Computed values

Within r2SCAN, AuAsO3 (C2/m) is found to have an electric field gradient V<sub>zz</sub> at As of 4.94 ×10²¹ V/m², an As-site field-gradient asymmetry parameter of 0.36, an As quadrupolar coupling constant C<sub>Q</sub> (absolute value) of 37.2 MHz and a frequency of the uppermost As NQR line of 19.0 MHz.
triclinic C<sub>8</sub>H<sub>8</sub>ClN<sub>3</sub>O<sub>5</sub>Ru (P-1) was studied in r²SCAN+rVV10, where its electric field gradient V<sub>zz</sub> at Ru equals 7.23 ×10²¹ V/m², its Ru-site field-gradient asymmetry parameter equals 0.91, its Ru quadrupolar coupling constant C<sub>Q</sub> (absolute value) equals 80.4 MHz, its frequency of the uppermost Ru NQR line equals 21.6 MHz, its electric field gradient V<sub>zz</sub> at Cl equals 15.2 ×10²¹ V/m² and its Cl-site field-gradient asymmetry parameter equals 0.07.
orthorhombic Ta<sub>2</sub>Ca<sub>4</sub>O<sub>9</sub> (Pbcn) was studied in r2SCAN, where its energy offset between the first and second valence bands equals 0.00 eV.
The Sc self-interstitial in orthorhombic Sc<sub>2</sub>Se<sub>3</sub> (Fddd) (in the growth regime where the defect forms most readily) was studied in r²SCAN with HSE06 band edges (remark: further charges may be stable), where its formation energy (E<sub>F</sub> = E<sub>g</sub>/2) equals -1.41 eV.